First-principles data

compound; space group; theory; result
C₂H₉N₄NaO₃S; P1̄; r2SCAN+rVV10; "principal component of the electric field gradient at the sodium site 0.66 ×10²¹ V/m²; asymmetry parameter of the electric field gradient at Na 0.77; magnitude of e²qQ/h at the Na site 1.65 MHz; highest zero-field quadrupole resonance frequency of the Na nuclei 0.902 MHz; principal component of the electric field gradient at the sulfur site 23.1 ×10²¹ V/m²; asymmetry parameter of the electric field gradient at S 0.34"
CrBr₂·2H₂O; C2/m; r2SCAN+U+rVV10; "principal component of the electric field gradient at the bromine site -8.52 ×10²¹ V/m²; asymmetry parameter of the electric field gradient at Br 0.05; magnitude of e²qQ/h at the Br site 63.6 MHz; highest zero-field quadrupole resonance frequency of the Br nuclei 31.8 MHz"
Pb₂HgO₂Cl₂; C2/m; r2SCAN+rVV10; "principal component of the electric field gradient at the lead site 28.7 ×10²¹ V/m²; asymmetry parameter of the electric field gradient at Pb 0.84; principal component of the electric field gradient at the oxygen site 7.67 ×10²¹ V/m²; asymmetry parameter of the electric field gradient at O 0.07; magnitude of e²qQ/h at the O site 4.75 MHz; highest zero-field quadrupole resonance frequency of the O nuclei 1.42 MHz"
intermetallic Sc₄RhPdCu₂; R3̄m; DFT-r2SCAN; "principal component of the electric field gradient at the rhodium site 0.86 ×10²¹ V/m²; asymmetry parameter of the electric field gradient at Rh 0.00; principal component of the electric field gradient at the copper site -0.12 ×10²¹ V/m²; asymmetry parameter of the electric field gradient at Cu 0.00; magnitude of e²qQ/h at the Cu site 0.641 MHz; highest zero-field quadrupole resonance frequency of the Cu nuclei 0.320 MHz"
bismuth gallium oxide Bi₃GaO₆; Cmc2₁; DFT-r2SCAN; "principal component of the electric field gradient at the gallium site -8.49 ×10²¹ V/m²; asymmetry parameter of the electric field gradient at Ga 0.73; magnitude of e²qQ/h at the Ga site 35.1 MHz; highest zero-field quadrupole resonance frequency of the Ga nuclei 19.1 MHz"
Ti₆P₂O; C2/m; DFT-r2SCAN; "principal component of the electric field gradient at the phosphorus site 1.98 ×10²¹ V/m²; asymmetry parameter of the electric field gradient at P 0.36; principal component of the electric field gradient at the oxygen site 2.71 ×10²¹ V/m²; asymmetry parameter of the electric field gradient at O 0.36; magnitude of e²qQ/h at the O site 1.68 MHz; highest zero-field quadrupole resonance frequency of the O nuclei 0.491 MHz"
Cs₂K₂B₁₀O₁₇; C2/c; DFT-r2SCAN; "principal component of the electric field gradient at the cesium site -6.85 ×10²¹ V/m²; asymmetry parameter of the electric field gradient at Cs 0.42; magnitude of e²qQ/h at the Cs site 0.568 MHz; highest zero-field quadrupole resonance frequency of the Cs nuclei 0.120 MHz; principal component of the electric field gradient at the potassium site 3.02 ×10²¹ V/m²; asymmetry parameter of the electric field gradient at K 0.98"
gold indium germanide Au₅In₂Ge; P1; DFT-r2SCAN; "principal component of the electric field gradient at the germanium site -3.47 ×10²¹ V/m²; asymmetry parameter of the electric field gradient at Ge 0.92; magnitude of e²qQ/h at the Ge site 16.5 MHz; highest zero-field quadrupole resonance frequency of the Ge nuclei 2.54 MHz"
strontium tin molybdenum oxide Sr₂SnMoO₆; P2₁/c; DFT-r2SCAN; "principal component of the electric field gradient at the strontium site -5.03 ×10²¹ V/m²; asymmetry parameter of the electric field gradient at Sr 0.19; magnitude of e²qQ/h at the Sr site 37.1 MHz; highest zero-field quadrupole resonance frequency of the Sr nuclei 6.17 MHz; principal component of the electric field gradient at the tin site -4.71 ×10²¹ V/m²; asymmetry parameter of the electric field gradient at Sn 0.14"
La6SiP2Te3; C2/m; r2SCAN+rVV10; "principal component of the electric field gradient at the silicon site 0.37 ×10²¹ V/m²; asymmetry parameter of the electric field gradient at Si 0.34; principal component of the electric field gradient at the phosphorus site 0.42 ×10²¹ V/m²; asymmetry parameter of the electric field gradient at P 0.54"
La₂GeTaN₅; Cmc2₁; DFT-r2SCAN; "principal component of the electric field gradient at the germanium site 9.64 ×10²¹ V/m²; asymmetry parameter of the electric field gradient at Ge 0.17; magnitude of e²qQ/h at the Ge site 45.7 MHz; highest zero-field quadrupole resonance frequency of the Ge nuclei 7.60 MHz; principal component of the electric field gradient at the tantalum site 11.7 ×10²¹ V/m²; asymmetry parameter of the electric field gradient at Ta 0.75"
intermetallic Mg₃Cu₂Ga₃; Cmcm; DFT-r2SCAN; "principal component of the electric field gradient at the copper site 2.23 ×10²¹ V/m²; asymmetry parameter of the electric field gradient at Cu 0.29; magnitude of e²qQ/h at the Cu site 11.9 MHz; highest zero-field quadrupole resonance frequency of the Cu nuclei 6.02 MHz"
barium nickel phosphide Ba₂NiP₂; C2/m; r2SCAN+rVV10; "principal component of the electric field gradient at the nickel site -3.46 ×10²¹ V/m²; asymmetry parameter of the electric field gradient at Ni 0.02; magnitude of e²qQ/h at the Ni site 13.6 MHz; highest zero-field quadrupole resonance frequency of the Ni nuclei 6.78 MHz"
intermetallic NiRh₄Zn₃; Pmmm; DFT-r2SCAN; "principal component of the electric field gradient at the nickel site -0.94 ×10²¹ V/m²; asymmetry parameter of the electric field gradient at Ni 0.01; magnitude of e²qQ/h at the Ni site 3.70 MHz; highest zero-field quadrupole resonance frequency of the Ni nuclei 1.85 MHz"
HgFe(SCN)4; I-4; DFT-r2SCAN; "principal component of the electric field gradient at the iron site 16.0 ×10²¹ V/m²; principal component of the electric field gradient at the nitrogen site -3.19 ×10²¹ V/m²; asymmetry parameter of the electric field gradient at N 0.63"
Mg4SnSi; P4/mmm; DFT-r2SCAN; "principal component of the electric field gradient at the magnesium site -0.03 ×10²¹ V/m²; asymmetry parameter of the electric field gradient at Mg 0.38; magnitude of e²qQ/h at the Mg site 0.146 MHz; highest zero-field quadrupole resonance frequency of the Mg nuclei 0.043 MHz; principal component of the electric field gradient at the tin site 3.45 ×10²¹ V/m²; asymmetry parameter of the electric field gradient at Sn 0.00"
Ba2AcPaN4; P2/m; DFT-r2SCAN; "principal component of the electric field gradient at the actinium site 52.3 ×10²¹ V/m²; asymmetry parameter of the electric field gradient at Ac 0.91"
niobium iron silicide Nb₅Fe₄Si₄; I4/m; DFT-r2SCAN; "principal component of the electric field gradient at the iron site -0.85 ×10²¹ V/m²; asymmetry parameter of the electric field gradient at Fe 0.81; principal component of the electric field gradient at the silicon site -0.73 ×10²¹ V/m²; asymmetry parameter of the electric field gradient at Si 0.10"
SrMn(CO₃)₂; R3̄; r2SCAN+U; "principal component of the electric field gradient at the strontium site -3.05 ×10²¹ V/m²; asymmetry parameter of the electric field gradient at Sr 0.00; magnitude of e²qQ/h at the Sr site 22.5 MHz; highest zero-field quadrupole resonance frequency of the Sr nuclei 3.75 MHz; principal component of the electric field gradient at the manganese site -0.55 ×10²¹ V/m²; asymmetry parameter of the electric field gradient at Mn 0.02"
Y3RhIr2Zn2Sn; Amm2; DFT-r2SCAN; principal component of the electric field gradient at the tin site 2.15 ×10²¹ V/m²
magnesium nickel ruthenium germanide Mg₂NiRuGe₂; Ibam; DFT-r2SCAN; "principal component of the electric field gradient at the magnesium site -1.12 ×10²¹ V/m²; asymmetry parameter of the electric field gradient at Mg 0.14; magnitude of e²qQ/h at the Mg site 5.37 MHz; highest zero-field quadrupole resonance frequency of the Mg nuclei 1.60 MHz; principal component of the electric field gradient at the nickel site 0.97 ×10²¹ V/m²; asymmetry parameter of the electric field gradient at Ni 0.99"
palladium bismuth antimonide PdBiSb; P2₁/m; r2SCAN+rVV10; "principal component of the electric field gradient at the palladium site -1.98 ×10²¹ V/m²; asymmetry parameter of the electric field gradient at Pd 0.95; magnitude of e²qQ/h at the Pd site 31.5 MHz; highest zero-field quadrupole resonance frequency of the Pd nuclei 8.40 MHz; principal component of the electric field gradient at the bismuth site 5.88 ×10²¹ V/m²; asymmetry parameter of the electric field gradient at Bi 0.74"
LaAg2SnGe; I4mm; DFT-r2SCAN; "principal component of the electric field gradient at the lanthanum site 3.75 ×10²¹ V/m²; asymmetry parameter of the electric field gradient at La 0.00; magnitude of e²qQ/h at the La site 18.7 MHz; highest zero-field quadrupole resonance frequency of the La nuclei 4.00 MHz; principal component of the electric field gradient at the silver site -3.33 ×10²¹ V/m²; asymmetry parameter of the electric field gradient at Ag 0.64"
intermetallic AuAlSn; P4/nmm; DFT-r2SCAN; "principal component of the electric field gradient at the aluminum site 0.71 ×10²¹ V/m²; asymmetry parameter of the electric field gradient at Al 0.00; magnitude of e²qQ/h at the Al site 2.51 MHz; highest zero-field quadrupole resonance frequency of the Al nuclei 0.752 MHz; principal component of the electric field gradient at the tin site -12.8 ×10²¹ V/m²; asymmetry parameter of the electric field gradient at Sn 0.00"